DFT results

Calculations on Mg3Zn2BeN4 (I212121) with hybrid DFT (HSE06) yield a total magnetic moment per atom of 0.00 μ_B/atom. Calculations on ZnHgS2 (Pmc21) with r2SCAN+rVV10 yield a total magnetic moment per atom of 0.00 μ_B/atom. With DFT (r2SCAN), we obtain for Mg4Li5SiAs3 (P-42m) a total magnetic moment per atom of 0.00 μ_B/atom. Calculations on VTlO3 (Pbcm) with DFT (r2SCAN) yield a total magnetic moment per atom of 0.00 μ_B/atom. With r2SCAN+rVV10, we obtain for BiAgSeI2 (Cmcm) a total magnetic moment per atom of 0.00 μ_B/atom. Calculations on Mg2CuSbS4 (R3m) with r2SCAN+rVV10 yield a total magnetic moment per atom of 0.00 μ_B/atom. With DFT (r2SCAN), we obtain for PtLi8O6 (R-3) a total magnetic moment per atom of 0.00 μ_B/atom. Calculations on RhTl2LiCl6 (P-3m1) with r2SCAN+rVV10 yield a total magnetic moment per atom of 0.00 μ_B/atom. Calculations on Ga2GeS5 (Cm) with DFT (r2SCAN) yield a total magnetic moment per atom of 0.00 μ_B/atom. Calculations on BeF2 (P-62c) with r2SCAN+rVV10 yield a total magnetic moment per atom of 0.00 μ_B/atom. With DFT (r2SCAN), we obtain for GaAuBa2 (Amm2) a total magnetic moment per atom of 0.00 μ_B/atom. Calculations on ZnSe with hybrid DFT (HSE06) yield a total magnetic moment per atom of 0.00 μ_B/atom. Calculations on ScBC (Pmmm) with DFT (r2SCAN) yield a total magnetic moment per atom of 0.00 μ_B/atom. With DFT (r2SCAN), we obtain for WOBr3 (P21/c) a total magnetic moment per atom of 0.00 μ_B/atom. Calculations on Ni9Fe3Na2As7 (P-6) with DFT (r2SCAN) yield a total magnetic moment per atom of 0.00 μ_B/atom. Calculations on Fe2RhAl2 (I4/mmm) with DFT (r2SCAN) (remark: the magnetic order is undecided) yield a total magnetic moment per atom of 0.93 μ_B/atom.